Calculated properties

CuPd(110) in contact with MgF2(101); r²SCAN+rVV10 with HSE06 band edges; electron barrier: 3.61 eV